Computed values

| Crystal | Symmetry | measured | Theory | Computed smallest valence-to-conduction band separation at the same k-point [eV] | Crystallographic density D_x [g/cc] | Decomposition energy (negative if stable) [meV atom⁻¹] |
|---|---|---|---|---|---|---|
| cesium fluoborate | No. 186 | CsBF4 (barite type, Pnma): density = 3.305 g/cm³ | HSE06 | 9.15 | 3.01 | 41 |